First-principles data

MnK<sub>2</sub>RbCl<sub>6</sub> [P2<sub>1</sub>/c] / r²SCAN+U+rVV10 / magnetization M: 0.4 μB/atom
Pa<sub>2</sub>MgRb<sub>2</sub>Se<sub>6</sub> [C2/m] / r²SCAN+rVV10 / magnetization M: 0.0 μB/atom
PuNpN<sub>3</sub> [C2/m] / DFT-r2SCAN / magnetization M: 1.2 μB/atom
AuSc6O12 [R-3] / DFT-r2SCAN / magnetization M: 0.1 μB/atom
Pu2ICl3 [C2/m] / r²SCAN+U / magnetization M: 2.0 μB/atom
TaHfSe [P4/nmm] / DFT-r2SCAN / magnetization M: 0.0 μB/atom
indium monosulfide [R3m] / r²SCAN+rVV10 / magnetization M: 0.0 μB/atom
Mn<sub>2</sub>BaSb<sub>2</sub> [I4/mmm] / optB86b-vdW (remark: in its own antiferromagnetic order) / magnetization M: 0.0 μB/atom
RuCs<sub>2</sub>I<sub>2</sub>F<sub>4</sub> [C2/m] / r²SCAN+rVV10 / magnetization M: 0.2 μB/atom
CuBa<sub>2</sub>PoO<sub>6</sub> [Fm-3m] / DFT-r2SCAN / magnetization M: 0.1 μB/atom
IrSrTeO<sub>6</sub> [P312] / DFT-r2SCAN / magnetization M: 0.0 μB/atom
Er<sub>4</sub>GeSe<sub>3</sub> [I4/mmm] / r²SCAN+rVV10 (remark: 4f moments left out) / magnetization M: 0.0 μB/atom
IrPuRbO<sub>6</sub> [C2/m] / DFT-r2SCAN / magnetization M: 0.1 μB/atom
TaBa<sub>2</sub>Se<sub>2</sub>S<sub>2</sub> [I4/mmm] / r²SCAN+rVV10 / magnetization M: 0.0 μB/atom
γ-indium(III) selenide / DFT-r2SCAN / magnetization M: 0.0 μB/atom
RhTe<sub>7</sub>Se<sub>32</sub> [P1] / r²SCAN+rVV10 / magnetization M: 0.0 μB/atom
tetragonal MgCuZn2O4 [I-42m] / DFT-PBEsol / magnetization M: 0.1 μB/atom
GaSb<sub>3</sub>S<sub>6</sub> [P2<sub>1</sub>/m] / r²SCAN+rVV10 / magnetization M: 0.0 μB/atom
CoZnF<sub>4</sub> [P2<sub>1</sub>/c] / r²SCAN+U / magnetization M: 0.0 μB/atom
Y2TeS2 [Immm] / r²SCAN+rVV10 / magnetization M: 0.0 μB/atom
Ag<sub>3</sub>Mg<sub>6</sub>La<sub>2</sub> [P-62m] / DFT-r2SCAN / magnetization M: 0.0 μB/atom
Zn<sub>3</sub>Au<sub>3</sub>Pt<sub>10</sub> [C2/m] / DFT-r2SCAN / magnetization M: 0.0 μB/atom
Ni2Be [Pnma] / DFT-r2SCAN (remark: the magnetic order is undecided) / magnetization M: 0.1 μB/atom
Ta6FeSn2 [P-62m] / DFT-r2SCAN / magnetization M: 0.0 μB/atom
cesium tungstate [C2] / r²SCAN+rVV10 / magnetization M: 0.0 μB/atom
MnNa<sub>2</sub>F<sub>6</sub> [P-31m], ferromagnetic configuration / PBEsol+U / magnetization M: 0.3 μB/atom
Sr-122 [I4/mmm] / r²SCANh (remark: in its own antiferromagnetic order) / magnetization M: 0.0 μB/atom
TaCr<sub>2</sub>O<sub>6</sub> [P-31m] / r²SCAN+U / magnetization M: 0.6 μB/atom
TiTa2Nb2N6 [C2/m] / DFT-PBEsol / magnetization M: 0.0 μB/atom
Sn3Ta2O6 [P63/mcm] / r²SCAN+rVV10 / magnetization M: 0.0 μB/atom
GeS<sub>4</sub> [Fdd2] / r²SCAN+rVV10 / magnetization M: 0.0 μB/atom
FeCs<sub>3</sub>I<sub>3</sub>Br<sub>2</sub>F [Pc] / r²SCAN+U / magnetization M: 0.0 μB/atom